Calculations on silicon-site germanium (Ge_Si) (site 2 of 3) in SiC [#5] (1 in every 15 substituted) with MACE-MPA-0 (machine-learned potential) yield an energy of substitution of 0.59 eV.
With MACE-MPA-0 (machine-learned potential), we obtain for D019 V₃Sn a ΔE_f of -0.02 eV atom⁻¹. Measurements on V3Sn (cubic, Pm-3n) find a formation enthalpy of -66.9 kJ/mol (298 K).
With r2SCAN+U, we obtain for FeVF₄ [#65] a crystallographic density D_x of 4.10 g/cm^3.
Calculations on CaNiRhGa₂ [#119] with r²SCAN yield a distance between the nearest nickel and gallium atoms of 2.41 Å, a distance between the nearest rhodium and gallium atoms of 2.41 Å and a distance between the nearest calcium and gallium atoms of 3.17 Å.
Calculations on P-62m TaN(10-10) on I-42d CuGaTe2(103) with r2SCAN+rVV10 yield a smallest cross-interface atomic separation of 2.16 Å and an interface dipole potential step ΔV of -0.95 eV.
Calculations on Ti₂CrPd [#123] with r2SCAN+SOC yield a magnetic anisotropy constant K of -0.10 MJ/m³, an E_MCA of -0.037 meV per magnetic atom and a spin magnetisation of 0.05 T.
With HSE, we obtain for Ag on Al's site in amorphous Al2O3 (mean over sites) (remark: this method missed its lab check; a learned potential made the glass) a vertical charge transition level above the VBM, charge -2 to -1 of 0.99 eV and a vertical transition level (-2 → -1), depth below the conduction band minimum of 4.47 eV.
With TM, we obtain for ordered Ga₀.₆₂₅Al₀.₃₇₅Sb₀.₅As₀.₅ [#38] a harmonic average of the effective mass of holes over crystal directions of 0.115 m_0.
Calculations on Rb₂HgSe₂ [#72] with HSE yield a theoretical minimum direct band gap of 2.23 eV, a theoretical band gap including spin-orbit coupling of 2.11 eV and a theoretical SOC-corrected minimum direct gap of 2.11 eV.
Calculations on Y₃Se₄ [#160] with vdW-DF-cx yield a theoretical VBM–CBM gap of 0.00 eV.
Calculations on Nd₅Bi₄Te [#87] with r2SCAN+rVV10 yield a shear modulus G of 35 GPa and a modulus of elasticity of 87 GPa.
Calculations on Rb2Pb3O6 [C2/m] with r2SCAN shifted to the HSE06 gap yield a theoretical offset of the absorption onset above the band gap of 0.28 eV, an optical absorption edge at 10 μm⁻¹ (direct transitions only) of 2.26 eV, an absorption coefficient at 589 nm from direct transitions of 0.00 per μm and an ideal solar conversion efficiency of a 0.5 micron thick PV cell without phonon-assisted absorption of 11.7 %.
With HSE, we obtain for Sr₂FeAmO₆ [#225] a theoretical minimum direct band gap of 2.40 eV.
With r²SCAN, we obtain for WNi₃Pt₁₂ [#123] a volume of 14.6 Å³ per atom.
With HSE, we obtain for LiSbTeO6 [P-31c] a theoretical minimum direct band gap of 4.55 eV and a theoretical band gap including spin-orbit coupling of 4.33 eV.
With r²SCAN, we obtain for TiW₃B₄ [#25] a C44 of 250 GPa, a C55 of 220 GPa and a C66 of 269 GPa.